At the MS2 level, the hafnium tin oxide HfSnO₄ [No. 115] shows a hole mass (harmonic mean over directions) of 1.610 m_e.
At the HISS+SOC level, RnF3 [P21/c] (on the lattice of XeF3) (remark: doubtful) shows a hole mass (harmonic mean over directions) of 7.716 m_e.